Simulation summary

compound & space group & case & functional & remark & result \\
\hline
monoclinic Sr$_{2}$SnO$_{2}$Se$_{2}$ & C2/m & holes & r2SCAN + SOC & - & thermopower at 600 K for a doping level of 1e+18 cm⁻³ 705 uV/K; thermopower at 600 K for a doping level of 1e+19 cm⁻³ 507 uV/K; thermopower at 600 K for a doping level of 1e+20 cm⁻³ 310 uV/K; thermopower at 600 K for a doping level of 1e+21 cm⁻³ 132 uV/K \\
gray As & R$\bar{3}$m & electron carriers & r2SCAN + SOC & The undoped crystal's own electrons and holes change the coefficient by 10 μV/K or more up to 10²⁰ per cm³ at 300 K, up to 10²¹ at 600 K and up to 10²¹ at 900 K, and the second set's often at heavier doping and lower temperature too. Those values, of which some even have their sign reversed, hang on the overlap, and on giving electrons and holes the same relaxation time. r2SCAN can close a real gap. HSE06 gives these bands no gap & thermopower at 600 K for a doping level of 1e+18 cm⁻³ 18 uV/K; thermopower at 600 K for a doping level of 1e+19 cm⁻³ 18 uV/K; thermopower at 600 K for a doping level of 1e+20 cm⁻³ 17 uV/K; thermopower at 600 K for a doping level of 1e+21 cm⁻³ -42 uV/K \\
L12 ZrPt$_{3}$ & - & holes & r2SCAN + SOC & The undoped crystal's own electrons and holes change the coefficient by 10 μV/K or more up to 10²⁰ per cm³ at 300 K, up to 10²⁰ at 600 K and up to 10²⁰ at 900 K, and the second set's often at heavier doping and lower temperature too. Those values, of which some even have their sign reversed, hang on the overlap, and on giving electrons and holes the same relaxation time. HSE06 gives these bands no gap & thermopower at 600 K for a doping level of 1e+18 cm⁻³ -20 uV/K; thermopower at 600 K for a doping level of 1e+19 cm⁻³ -20 uV/K; thermopower at 600 K for a doping level of 1e+20 cm⁻³ -17 uV/K; thermopower at 600 K for a doping level of 1e+21 cm⁻³ 5 uV/K \\
double perovskite Ba$_{2}$YSbO$_{6}$ & - & electron carriers & r2SCAN + SOC & - & thermopower at 600 K for a doping level of 1e+18 cm⁻³ -528 uV/K; thermopower at 600 K for a doping level of 1e+19 cm⁻³ -336 uV/K; thermopower at 600 K for a doping level of 1e+20 cm⁻³ -185 uV/K; thermopower at 600 K for a doping level of 1e+21 cm⁻³ -78 uV/K \\
rhombohedral KAsF$_{6}$ & R$\bar{3}$ & holes & HSE06 + SOC & The holes are so heavy that they may hop rather than move in bands, which the calculation assumes & thermopower at 600 K for a doping level of 1e+18 cm⁻³ 872 uV/K; thermopower at 600 K for a doping level of 1e+19 cm⁻³ 674 uV/K; thermopower at 600 K for a doping level of 1e+20 cm⁻³ 476 uV/K; thermopower at 600 K for a doping level of 1e+21 cm⁻³ 280 uV/K \\
RbNaTiO3 & C2/c & holes & r2SCAN + SOC & - & thermopower at 600 K for a doping level of 1e+18 cm⁻³ 840 uV/K; thermopower at 600 K for a doping level of 1e+19 cm⁻³ 642 uV/K; thermopower at 600 K for a doping level of 1e+20 cm⁻³ 444 uV/K; thermopower at 600 K for a doping level of 1e+21 cm⁻³ 250 uV/K \\
alpha-SrGe(PO$_{4}$)$_{2}$ & - & holes & HSE06 + SOC & - & thermopower at 600 K for a doping level of 1e+18 cm⁻³ 724 uV/K; thermopower at 600 K for a doping level of 1e+19 cm⁻³ 526 uV/K; thermopower at 600 K for a doping level of 1e+20 cm⁻³ 331 uV/K; thermopower at 600 K for a doping level of 1e+21 cm⁻³ 152 uV/K \\
orthorhombic MgB$_{4}$ & Pnma & electron carriers & r2SCAN + SOC & The undoped crystal's own electrons and holes change the coefficient by 10 μV/K or more up to 10¹⁹ per cm³ at 600 K and up to 10¹⁹ at 900 K, and the second set's often at heavier doping and lower temperature too. Those values, of which some even have their sign reversed, hang on the gap, and on giving electrons and holes the same relaxation time. r2SCAN usually makes a gap too narrow. HSE06 gives these bands a gap of 0.67 eV & thermopower at 600 K for a doping level of 1e+18 cm⁻³ -229 uV/K; thermopower at 600 K for a doping level of 1e+19 cm⁻³ -439 uV/K; thermopower at 600 K for a doping level of 1e+20 cm⁻³ -256 uV/K; thermopower at 600 K for a doping level of 1e+21 cm⁻³ -87 uV/K \\
monoclinic Ba$_{2}$CaGa$_{2}$As$_{4}$ & C2/m & holes & r2SCAN + SOC & The undoped crystal's own electrons and holes change the coefficient by 10 μV/K or more up to 10¹⁸ per cm³ at 300 K, up to 10²⁰ at 600 K and up to 10²⁰ at 900 K, and the second set's often at heavier doping and lower temperature too. Those values, of which some even have their sign reversed, hang on the gap, and on giving electrons and holes the same relaxation time. r2SCAN usually makes a gap too narrow. HSE06 gives these bands a gap of 0.52 eV & thermopower at 600 K for a doping level of 1e+18 cm⁻³ -97 uV/K; thermopower at 600 K for a doping level of 1e+19 cm⁻³ 33 uV/K; thermopower at 600 K for a doping level of 1e+20 cm⁻³ 256 uV/K; thermopower at 600 K for a doping level of 1e+21 cm⁻³ 94 uV/K \\
orthorhombic Ag$_{2}$SnTeS$_{2}$ & Imm2 & electron carriers & r2SCAN + SOC & The undoped crystal's own electrons and holes change the coefficient by 10 μV/K or more up to 10¹⁸ per cm³ at 600 K and up to 10¹⁹ at 900 K, and the second set's often at heavier doping and lower temperature too. Those values hang on the gap, and on giving electrons and holes the same relaxation time. r2SCAN usually makes a gap too narrow. HSE06 gives these bands a gap of 0.94 eV & thermopower at 600 K for a doping level of 1e+18 cm⁻³ -266 uV/K; thermopower at 600 K for a doping level of 1e+19 cm⁻³ -146 uV/K; thermopower at 600 K for a doping level of 1e+20 cm⁻³ -92 uV/K \\
monoclinic Ag$_{2}$CdGeTeSe$_{3}$ & Cm & holes & r2SCAN + SOC & The undoped crystal's own electrons and holes change the coefficient by 10 μV/K or more up to 10¹⁸ per cm³ at 300 K, up to 10¹⁹ at 600 K and up to 10²⁰ at 900 K, and the second set's often at heavier doping and lower temperature too. Those values, of which some even have their sign reversed, hang on the gap, and on giving electrons and holes the same relaxation time. r2SCAN usually makes a gap too narrow. HSE06 gives these bands a gap of 0.65 eV & thermopower at 600 K for a doping level of 1e+18 cm⁻³ -70 uV/K; thermopower at 600 K for a doping level of 1e+19 cm⁻³ 259 uV/K; thermopower at 600 K for a doping level of 1e+20 cm⁻³ 240 uV/K; thermopower at 600 K for a doping level of 1e+21 cm⁻³ 100 uV/K \\
KIn3Cr2O8(OH)6 & R-3m & electrons & r2SCAN + SOC & The electrons are so heavy that they may hop rather than move in bands, which the calculation assumes & thermopower at 600 K for a doping level of 1e+18 cm⁻³ -814 uV/K; thermopower at 600 K for a doping level of 1e+19 cm⁻³ -615 uV/K; thermopower at 600 K for a doping level of 1e+20 cm⁻³ -417 uV/K; thermopower at 600 K for a doping level of 1e+21 cm⁻³ -217 uV/K \\
Na4P4O12·4H2O & P-1 & holes & HSE06 + SOC & The holes are so heavy that they may hop rather than move in bands, which the calculation assumes & thermopower at 600 K for a doping level of 1e+18 cm⁻³ 783 uV/K; thermopower at 600 K for a doping level of 1e+19 cm⁻³ 585 uV/K; thermopower at 600 K for a doping level of 1e+20 cm⁻³ 386 uV/K; thermopower at 600 K for a doping level of 1e+21 cm⁻³ 186 uV/K \\
antiferroelectric PbZrO$_{3}$ & - & electron carriers & HSE06 + SOC & - & thermopower at 600 K for a doping level of 1e+18 cm⁻³ -485 uV/K; thermopower at 600 K for a doping level of 1e+19 cm⁻³ -291 uV/K; thermopower at 600 K for a doping level of 1e+20 cm⁻³ -134 uV/K; thermopower at 600 K for a doping level of 1e+21 cm⁻³ -42 uV/K \\
rhombohedral Ba$_{7}$Pd(BO$_{3}$)$_{6}$ & R$\bar{3}$ & holes & r2SCAN + SOC & The holes are so heavy that they may hop rather than move in bands, which the calculation assumes & thermopower at 600 K for a doping level of 1e+18 cm⁻³ 792 uV/K; thermopower at 600 K for a doping level of 1e+19 cm⁻³ 594 uV/K; thermopower at 600 K for a doping level of 1e+20 cm⁻³ 395 uV/K; thermopower at 600 K for a doping level of 1e+21 cm⁻³ 195 uV/K \\
Sr4Al6MoO16 & I-4m2 & electrons & r2SCAN + SOC & The electrons are so heavy that they may hop rather than move in bands, which the calculation assumes & thermopower at 600 K for a doping level of 1e+18 cm⁻³ -728 uV/K; thermopower at 600 K for a doping level of 1e+19 cm⁻³ -529 uV/K; thermopower at 600 K for a doping level of 1e+20 cm⁻³ -330 uV/K; thermopower at 600 K for a doping level of 1e+21 cm⁻³ -121 uV/K \\
SmN & Fm-3m & electrons & DFT-HSE06 & - & thermopower at 600 K for a doping level of 1e+18 cm⁻³ -498 uV/K; thermopower at 600 K for a doping level of 1e+19 cm⁻³ -310 uV/K; thermopower at 600 K for a doping level of 1e+20 cm⁻³ -135 uV/K \\
NH4VO2(SO4)·3H2O & P21 & electrons & HSE06 + SOC & The electrons are so heavy that they may hop rather than move in bands, which the calculation assumes & thermopower at 600 K for a doping level of 1e+18 cm⁻³ -789 uV/K; thermopower at 600 K for a doping level of 1e+19 cm⁻³ -590 uV/K; thermopower at 600 K for a doping level of 1e+20 cm⁻³ -392 uV/K; thermopower at 600 K for a doping level of 1e+21 cm⁻³ -189 uV/K \\